Calculated properties

[HSE06] melt-quenched amorphous Si3N4, chromium-on-silicon substitution (CrSi), mean over sites (remark: this method missed its lab check in oxides; a learned potential made the glass; only 1 of 6 sites gave a value): vertical level above valence band (charge 0 to +1) = 0.11 eV, vertical level below conduction band (charge 0 to +1) = 4.33 eV
[r2SCAN] tetragonal Nb4Rh5In in P4/mmm, no. 123: plasma frequency = 5.92 eV, rms Fermi velocity = 5.54 ×10⁵ m/s, resistivity times mean free path = 8.13 ×10⁻¹⁶ Ω m², lowest plasma frequency = 5.20 eV, highest plasma frequency = 6.25 eV, resistivity times mean free path along best axis = 7.22 ×10⁻¹⁶ Ω m²
[r2SCAN] tetragonal CoPt4Zn in P4/mmm, no. 123: formation energy = -0.29 eV/atom
[G0W0 from r2SCAN (with r2SCAN's spin-orbit coupling added)] monoclinic HfGe3O8 in C2/m, no. 12: calculated least direct gap by G0W0 with spin-orbit coupling = 4.56 eV, calculated excess of the least direct gap over the band gap by G0W0 with spin-orbit coupling = 0.00 eV
[r2SCAN + spin-orbit coupling] monoclinic Sb3AsTe6 in P21/m, no. 11 (remark: The undoped crystal's own electrons and holes change the coefficient by 10 μV/K or more up to 10¹⁹ per cm³ at 300 K, up to 10²⁰ at 600 K and up to 10²⁰ at 900 K, and the second set's often at heavier doping and lower temperature too. Those values, of which some even have their sign reversed, hang on the gap, and on giving electrons and holes the same relaxation time. r2SCAN usually makes a gap too narrow. HSE06 gives these bands a gap of 0.28 eV): undoped conductivity over relaxation time (best conducting, 300 K) = 0.40 ×10¹⁸ per Ω m s, undoped conductivity over relaxation time (best conducting, 600 K) = 3.2 ×10¹⁸ per Ω m s, undoped conductivity over relaxation time (best conducting, 900 K) = 7.2 ×10¹⁸ per Ω m s, undoped conductivity over relaxation time (second, 300 K) = 0.22 ×10¹⁸ per Ω m s, undoped conductivity over relaxation time (second, 600 K) = 1.5 ×10¹⁸ per Ω m s, undoped conductivity over relaxation time (second, 900 K) = 3.0 ×10¹⁸ per Ω m s
[r2SCAN] NaLiTiS3 in P21/m: field gradient Vzz (Na) = -0.54 ×10²¹ V/m², field gradient's asymmetry (Na) = 0.20, quadrupole coupling size (Na) = 1.35 MHz, highest NQR line (Na) = 0.682 MHz, field gradient Vzz (Li) = 0.053 ×10²¹ V/m², field gradient's asymmetry (Li) = 0.11
[r2SCAN+U+rVV10] monoclinic HgFeCl2 in C2/m, no. 12: electrons per atom (filled shells, Hg 5d) = 10, band centre from the valence band top (filled shells, Hg 5d) = -5.17 eV, electrons per atom (filled shells, Fe 3d) = 6.2, band centre from the valence band top (filled shells, Fe 3d) = -5.42 eV, electrons per atom (filled shells, Cl 3p) = 5.6, band centre from the valence band top (filled shells, Cl 3p) = -4.87 eV
[PBEsol] tetragonal Y2As in P4/nmm, no. 129: volume = 23.8 Å³/atom